DFT results

Calculations on In4Se3S in P-6m2, No. 187 with LDA yield a cell volume V of 437.8 Å³ and a number of atoms in the cell of 16.
Calculations on CSi3 in P-4m2, No. 115 with PBE yield a volume of the unit cell (4 atoms) of 59.47 Å³.
Calculations on nickel titanium austenite with r2SCAN yield a volume of the unit cell (2 atoms) of 26.68 Å³ and a volume per atom of 13.34 Å³.
Calculations on Be2CdHgTe4 in I-4 with r2SCAN0 yield a cell volume of 444.0 Å³ and a number of formula units Z of 2.
Calculations on hafnium tantalum tungsten boride (HfTaWB2) in P4_2/mnm, No. 136 with r2SCAN yield a unit cell volume of 253.4 Å³ and a number of formula units Z of 4.
With MACE-MPA-0 (machine-learned potential), we obtain for TaSbO5 in Pm, No. 6 (remark: doubtful) a unit cell volume of 99.66 Å³ and a number of atoms in the cell of 7.
Calculations on RuCaO2Te in P4/mmm, No. 123 with SevenNet-l3i5 (machine-learned potential) yield a conventional cell volume (5 atoms) of 91.32 Å³.
Calculations on B11 AgTi in P4/nmm, No. 129 with PBEsol yield a cell volume V of 66.48 Å³, a number of atoms in the cell of 4 and a volume per atom of 16.62 Å³.
Calculations on intermetallic VMn2 in I4/mmm, No. 139 with PBEsol yield a cell volume of 66.52 Å³ and a number of atoms in the cell of 6.
With r2SCAN, we obtain for palladium selenide (Pd5Se4) in P2_1/c, No. 14 a unit cell volume (18 atoms) of 339.2 Å³.
With PBE, we obtain for MoN in F-43m a conventional cell volume of 100.4 Å³ and a number of formula units Z of 4.
With r2SCAN, we obtain for calcium cadmium selenide (CaCd2Se3) in Cc, No. 9 a unit-cell volume (24 atoms) of 741.4 Å³.
With r2SCAN+U, we obtain for lithium nickel iron oxide (Li3NiFe4O8) in C2/m, No. 12 a conventional cell volume (32 atoms) of 293.8 Å³ and a volume per atom of 9.180 Å³.
With PET-OMat-S (machine-learned potential), we obtain for Ni2C in I4/mcm a unit cell volume of 104.7 Å³ and a number of atoms in the cell of 12.
Calculations on WAg in Cmmm with TPSS yield a volume of the conventional unit cell (Z = 2) of 65.91 Å³.
Calculations on zirconium titanium oxide (Zr3TiO8) in P-43m, No. 215 with r2SCAN yield a volume of the unit cell (12 atoms) of 130.9 Å³ and a volume per atom of 10.91 Å³.